compound	space group	method	result
BaErCuSe$_3$	Cmcm	r²SCAN	band edge's slope at 300 K (valence edge at a fixed lattice) 0.11 meV/K; band edge's zero point shift (valence edge at a fixed lattice) 37 meV; band edge's shift at 300 K (valence edge at a fixed lattice) 59 meV
AgCd2GaS4	Pmn21	r²SCAN	band edge's slope at 300 K (valence edge at a fixed lattice) 0.16 meV/K; band edge's zero point shift (valence edge at a fixed lattice) 56 meV; band edge's shift at 300 K (valence edge at a fixed lattice) 81 meV
MgZn$_3$Se$_4$	P$\bar{4}$3m	r²SCAN	band edge's slope at 300 K (conduction edge at a fixed lattice) -0.20 meV/K; band edge's zero point shift (conduction edge at a fixed lattice) -31 meV; band edge's shift at 300 K (conduction edge at a fixed lattice) -76 meV
Zn3BeO4	Pmn21	r²SCAN	band edge's slope at 300 K (conduction edge at a fixed lattice) -0.18 meV/K; band edge's zero point shift (conduction edge at a fixed lattice) -117 meV; band edge's shift at 300 K (conduction edge at a fixed lattice) -146 meV
Lu$_4$Hf$_3$O$_{12}$	P$\bar{1}$	r²SCAN	band edge's slope at 300 K (valence edge at a fixed lattice) 0.47 meV/K; band edge's zero point shift (valence edge at a fixed lattice) 374 meV; band edge's shift at 300 K (valence edge at a fixed lattice) 459 meV
Y$_3$GaO$_6$	Cmc2$_1$	r²SCAN	band edge's slope at 300 K (valence edge at a fixed lattice) 0.40 meV/K; band edge's zero point shift (valence edge at a fixed lattice) 306 meV; band edge's shift at 300 K (valence edge at a fixed lattice) 371 meV
ZnAl$_2$GeN$_4$	I$\bar{4}$2m	r²SCAN	band edge's slope at 300 K (conduction edge at a fixed lattice) -0.17 meV/K; band edge's zero point shift (conduction edge at a fixed lattice) -121 meV; band edge's shift at 300 K (conduction edge at a fixed lattice) -146 meV